Formula & Symmetry & Theory & Result & expt. \\
\hline
Ba2Pd3Ag14 & R-3m & r²SCAN & shear modulus G 27 GPa; Young's modulus 73 GPa & - \\
Ni1 O4 Pt1 Zn1 & Imma, No. 74 & r2SCAN+U & shear modulus G 60.7 GPa; Young's modulus 164 GPa; Poisson's coefficient ν 0.35; calculated density 8.29 g/cm³; bulk modulus (K) 175 GPa; universal elastic anisotropy index 0.38 & - \\
In2 Rh1 Zr1 & Cmcm, No. 63 & r²SCAN & shear modulus G 44.4 GPa; Young's modulus 117 GPa; Poisson's coefficient ν 0.32; calculated density 8.76 g/cm³; bulk modulus (K) 110 GPa; universal elastic anisotropy index 1.3 & - \\
BaSi7P10 & P1 & r²SCAN & shear modulus G 41.3 GPa; Young's modulus 101 GPa; Poisson's coefficient ν 0.22; calculated density 2.87 g/cm³; bulk modulus (K) 59.0 GPa; universal elastic anisotropy index 0.72 & - \\
ordered Ge$_{0.4375}$Si$_{0.5625}$ & P1, No. 1 & r²SCAN & shear modulus G 64 GPa; Young's modulus 153 GPa & - \\
Mg1 Ti1 Zr1 & Cmcm, No. 63 & r²SCAN & shear modulus G 29.5 GPa; Young's modulus 77.5 GPa; Poisson's coefficient ν 0.31; calculated density 4.27 g/cm³; bulk modulus (K) 68.5 GPa; universal elastic anisotropy index 7.4 & - \\
Fe8 Mo3 Ru1 & P3m1, No. 156 & r²SCAN & shear modulus G 89.1 GPa; Young's modulus 231 GPa; Poisson's coefficient ν 0.30; calculated density 8.97 g/cm³; bulk modulus (K) 189 GPa; universal elastic anisotropy index 0.05 & - \\
Ca1 Ni4 O6 & Cmcm, No. 63 & r2SCAN+rVV10 & shear modulus G 79 GPa; Young's modulus 208 GPa & - \\
Ba3Ga3TaSi2O14 & P321 & r²SCAN & shear modulus G 49.0 GPa; Young's modulus 126 GPa; Poisson's coefficient ν 0.29; calculated density 5.48 g/cm³; bulk modulus (K) 101 GPa; universal elastic anisotropy index 0.15 & - \\
Ac1 S1 & Fm$\bar{3}$m, No. 225 & r2SCAN+rVV10 & shear modulus G 39 GPa; Young's modulus 100 GPa & - \\
As1 Pt5 Sc1 & P4/mmm, No. 123 & r²SCAN & shear modulus G 75.3 GPa; Young's modulus 201 GPa; Poisson's coefficient ν 0.34; calculated density 16 g/cm³; bulk modulus (K) 207 GPa; universal elastic anisotropy index 0.22 & - \\
In5 Ni1 Pd1 Sr1 & Imm2, No. 44 & r²SCAN & shear modulus G 32.2 GPa; Young's modulus 83.1 GPa; Poisson's coefficient ν 0.29; calculated density 7.50 g/cm³; bulk modulus (K) 64.4 GPa; universal elastic anisotropy index 0.20 & - \\
MgPd3Zn2 & P4/mmm & r²SCAN & shear modulus G 56.3 GPa; Young's modulus 148 GPa; Poisson's coefficient ν 0.32; calculated density 9.05 g/cm³; bulk modulus (K) 136 GPa; universal elastic anisotropy index 0.86 & - \\
Al1 Mn1 S7 Y3 & P6$_3$, No. 173 & r²SCAN & shear modulus G 38.0 GPa; Young's modulus 94.9 GPa; Poisson's coefficient ν 0.25; calculated density 3.81 g/cm³; bulk modulus (K) 62.9 GPa; universal elastic anisotropy index 0.08 & - \\
Np1 O5 Tl4 & I4/m, No. 87 & r2SCAN+rVV10 & shear modulus G 21 GPa; Young's modulus 54 GPa & - \\
C$_{15}$H$_{15}$Hf & P6$_3$/m, No. 176 & r2SCAN+rVV10 & shear modulus G 9.4 GPa; Young's modulus 23.3 GPa; Poisson's coefficient ν 0.24; calculated density 2.31 g/cm³; bulk modulus (K) 15.0 GPa; universal elastic anisotropy index 0.42 & - \\
Ag1 Si1 Y1 & P$\bar{6}$2m, No. 189 & r²SCAN & shear modulus G 60 GPa; Young's modulus 148 GPa & - \\
Cu1 Eu1 S3 Sm1 & Pnma, No. 62 & r²SCAN & shear modulus G 35.8 GPa; Young's modulus 89.3 GPa; Poisson's coefficient ν 0.25; calculated density 5.83 g/cm³; bulk modulus (K) 58.1 GPa; universal elastic anisotropy index 0.41 & - \\
CaRu2Ga2B & P4/mmm & r²SCAN & shear modulus G 84.2 GPa; Young's modulus 209 GPa; Poisson's coefficient ν 0.24; calculated density 6.84 g/cm³; bulk modulus (K) 131 GPa; universal elastic anisotropy index 0.71 & - \\
Ir1 La4 Sn8 & Pmm2, No. 25 & r²SCAN & shear modulus G 30.7 GPa; Young's modulus 78.2 GPa; Poisson's coefficient ν 0.27; calculated density 7.59 g/cm³; bulk modulus (K) 55.6 GPa; universal elastic anisotropy index 0.61 & - \\
Cs1 Pt1 Tl4 & Pmma, No. 51 & r²SCAN & shear modulus G 9 GPa; Young's modulus 23 GPa & - \\
CaTe2O7 & P212121 & r²SCAN & shear modulus G 30 GPa; Young's modulus 80 GPa & - \\
Ca2Rh4SnGe3 & P-4m2 & r²SCAN & shear modulus G 35.6 GPa; Young's modulus 97.5 GPa; Poisson's coefficient ν 0.37; calculated density 7.40 g/cm³; bulk modulus (K) 123 GPa; universal elastic anisotropy index 0.33 & - \\
Au2 Cu9 Pd1 & P4/mmm, No. 123 & r²SCAN & shear modulus G 60.8 GPa; Young's modulus 163 GPa; Poisson's coefficient ν 0.34; calculated density 11.6 g/cm³; bulk modulus (K) 165 GPa; universal elastic anisotropy index 1.0 & - \\
fergusonite YNbO$_4$ & C2/c, No. 15 & r²SCAN & shear modulus G 63.1 GPa; Young's modulus 166 GPa; Poisson's coefficient ν 0.32; calculated density 5.53 g/cm³; bulk modulus (K) 148 GPa; universal elastic anisotropy index 0.77 & density 5.57 g/cm³ (β-fergusonite, calculated from cell) \\
Cu1 Ga1 Pt2 Sr1 & I$\bar{4}$m2, No. 119 & r²SCAN & shear modulus G 26.7 GPa; Young's modulus 74.0 GPa; Poisson's coefficient ν 0.38; calculated density 10.5 g/cm³; bulk modulus (K) 105 GPa; universal elastic anisotropy index 0.32 & - \\
CuInHfS4 & Imma & r²SCAN & shear modulus G 34.8 GPa; Young's modulus 91.6 GPa; Poisson's coefficient ν 0.31; calculated density 5.59 g/cm³; bulk modulus (K) 82.3 GPa; universal elastic anisotropy index 0.50 & - \\
Cu1 K1 O2 & Cmcm, No. 63 & r²SCAN & shear modulus G 19.2 GPa; Young's modulus 49.8 GPa; Poisson's coefficient ν 0.30; calculated density 3.24 g/cm³; bulk modulus (K) 28.4 GPa; universal elastic anisotropy index 5.6 & - \\
Ag1 Al2 Y3 & P4/mmm, No. 123 & r²SCAN & shear modulus G 35.6 GPa; Young's modulus 90.7 GPa; Poisson's coefficient ν 0.27; calculated density 5.02 g/cm³; bulk modulus (K) 66.9 GPa; universal elastic anisotropy index 1.8 & - \\
Be2 H11 Li14 Rh3 & I4mm, No. 107 & r²SCAN & shear modulus G 37 GPa; Young's modulus 89 GPa & - \\
InSbTe & Pnma & r2SCAN+rVV10 & shear modulus G 16 GPa; Young's modulus 39 GPa & - \\
O5 P1 W1 & C2/c, No. 15 & r2SCAN+U & shear modulus G 60 GPa; Young's modulus 144 GPa & - \\